Computed values

HfBe4C3 (P-3m1) by r²SCAN+rVV10 => total magnetic moment 0.00 μB/formula unit
PbNb6Se8 (P-3) by r²SCAN+rVV10 => total spin moment 0.00 μB per formula unit
Ru3Rh2Co2 (R-3m) by PBEsol (remark: another spin order may be lower) => total spin moment per formula unit 3.32 μB
IrB2 (I4/mmm) by r²SCAN+rVV10 => net moment 0.00 μB per formula unit
NaLi4CuN2 (Immm) by r2SCAN => net moment 0.00 μB per formula unit
Li3SrMnN3 (R-3) by r2SCAN => total magnetic moment per formula unit 0.00 μB
SrAgGe (P6_3/mmc) by PBE => net moment 0.28 μB/formula unit
Hg4Sc3Hf6N8 (P-3m1) by r2SCAN => net moment 0.00 μB/formula unit